Crystal; Symmetry; Theory; Result
ScAlV₂O₆; No. 146; HSE06; "unit cell volume (hexagonal axes) 300.3 Å³; number of formula units Z 3"
In2AsP; P3m1; HSE06+D3; "unit cell volume 312.2 Å³; number of atoms in the cell 12"
MnPd₂Ni₆; No. 12; PET-OMat-S (machine-learned potential); "unit cell volume 218.3 Å³; number of atoms in the cell 18"
PbBiTh₄N₄; No. 123; r2SCAN+rVV10; "unit cell volume 232.9 Å³; number of formula units Z 1"
ordered Mg₀.₅Zn₀.₅O; No. 6; LDA; "unit cell volume 185.1 Å³; number of atoms in the cell 16"
La4TiAsTe2; P2/m; r2SCAN; unit cell volume (8 atoms) 265.4 Å³
Sc4RuCo2Zn; R-3m; r2SCAN; "unit cell volume (hexagonal axes) 385.8 Å³; number of atoms in the cell 24"
inverse spinel NiFe₂O₄; No. 74; rev-vdW-DF2; "unit cell volume 283.6 Å³; number of atoms in the cell 28"